Q: What does DFT (PBEsol) give for TaRu3 [Pmm2]?
A: The volume of the unit cell (Z = 1) is 57.44 Å³.